Simulation summary

formula & case & method & best power factor with holes, as a mean over directions, by a model fitted to full matrix elements [μW/(cm K²)] \\
\hline
antiperovskite Mg3SbN & carriers: holes & a model fitted to full electron-phonon transport (PBEsol, on bands fitted to HSE06's, with spin-orbit coupling) & 13 \\
zincblende BeS & - & a model fitted to full electron-phonon transport (PBEsol, on bands fitted to HSE06's, with spin-orbit coupling) & 36 \\